First-principles data

Crystal  Symmetry  Functional  Energy relative to the P3121 structure [meV/atom]
stishovite (SiO₂)  P4₂/mnm, No. 136  non-SCC DFTB (tight binding)  164.2